Calculated properties

Crystal & Symmetry & Functional & Result \\
\hline
La4PtGa12 & Im-3m & r2SCAN & N(E_F) including spin-orbit coupling 0.25 per eV per atom \\
MnPtCu2 & P4/mmm & r2SCAN & N(E_F) including spin-orbit coupling 0.21 per eV per atom; cohesive energy with SOC 4.35 eV/atom \\
NiPt2Au & P4/mmm & r2SCAN & N(E_F) including spin-orbit coupling 0.68 per eV per atom \\
CrMn2Pt & I4/mmm & r2SCAN & N(E_F) including spin-orbit coupling 0.42 per eV per atom; cohesive energy with SOC 4.21 eV/atom \\
V2W5Mo & Pbam & r2SCAN & N(E_F) including spin-orbit coupling 0.38 per eV per atom \\
YIrSn & Pnma & r2SCAN & N(E_F) including spin-orbit coupling 0.46 per eV per atom \\
W3Mn3B4 & Amm2 & r2SCAN & N(E_F) including spin-orbit coupling 0.30 per eV per atom; cohesive energy with SOC 6.12 eV/atom \\
Sc5Sn2 & C2/c & r2SCAN & N(E_F) including spin-orbit coupling 0.82 per eV per atom \\
TaSi & Immm & r2SCAN & N(E_F) including spin-orbit coupling 0.13 per eV per atom; cohesive energy with SOC 6.58 eV/atom \\
Mg2Rh3Sb & Cmmm & r2SCAN & N(E_F) including spin-orbit coupling 0.40 per eV per atom \\
TaNbO4 & Cmmm & r2SCAN & N(E_F) including spin-orbit coupling 0.45 per eV per atom; cohesive energy with SOC 6.99 eV/atom \\
GeSb3 & R-3m & r²SCAN+rVV10 & N(E_F) including spin-orbit coupling 0.35 per eV per atom \\
Y8AuSb3Te4 & R-3m & r²SCAN+rVV10 & N(E_F) including spin-orbit coupling 0.46 per eV per atom \\
Pd7ZnSb2 & I4/mmm & r2SCAN & N(E_F) including spin-orbit coupling 0.34 per eV per atom \\
Ta2CoSi2 & C2/m & r2SCAN & N(E_F) including spin-orbit coupling 0.28 per eV per atom; cohesive energy with SOC 6.39 eV/atom \\
La6AuIn2 & P-62m & r2SCAN & N(E_F) including spin-orbit coupling 1.03 per eV per atom \\
La4IrZn & F-43m & r2SCAN & N(E_F) including spin-orbit coupling 0.69 per eV per atom; cohesive energy with SOC 4.33 eV/atom \\
Ba2Au4InSi3 & P-4m2 & r2SCAN & N(E_F) including spin-orbit coupling 0.42 per eV per atom \\
MgIrPdGa & Pmmm & r2SCAN & N(E_F) including spin-orbit coupling 0.29 per eV per atom \\
La4RhAgAu2 & R-3m & r2SCAN & N(E_F) including spin-orbit coupling 0.83 per eV per atom \\
Pd3Te4 & R-3m & r²SCAN+rVV10 & N(E_F) including spin-orbit coupling 0.40 per eV per atom \\
La5Pt2Bi & I4/mcm & r2SCAN & N(E_F) including spin-orbit coupling 0.86 per eV per atom \\
Zr4TiBi & C2/c & r2SCAN & N(E_F) including spin-orbit coupling 1.01 per eV per atom \\
HfVAl & Amm2 & r2SCAN & N(E_F) including spin-orbit coupling 0.73 per eV per atom; cohesive energy with SOC 5.07 eV/atom \\
Ba3TiBi3 & Cmce & r²SCAN+rVV10 & N(E_F) including spin-orbit coupling 0.39 per eV per atom \\
ScHf4Ru5 & P4/mmm & r2SCAN & N(E_F) including spin-orbit coupling 0.22 per eV per atom; cohesive energy with SOC 6.71 eV/atom \\
Fe4Ir15Pd & P4/mmm & r2SCAN & N(E_F) including spin-orbit coupling 0.96 per eV per atom \\
Pa3N4Se & P4/mmm & r2SCAN & N(E_F) including spin-orbit coupling 0.19 per eV per atom \\
Ti2WFe & P4/mmm & r2SCAN & N(E_F) including spin-orbit coupling 1.06 per eV per atom; cohesive energy with SOC 5.39 eV/atom \\
Mg4PtAu3 & P4/mmm & r2SCAN & N(E_F) including spin-orbit coupling 0.28 per eV per atom \\
La3Ni2RhSn3 & P-62m & r2SCAN & N(E_F) including spin-orbit coupling 0.38 per eV per atom \\
NiIr2O6 & P42/mnm & r²SCAN+U & N(E_F) including spin-orbit coupling 0.39 per eV per atom \\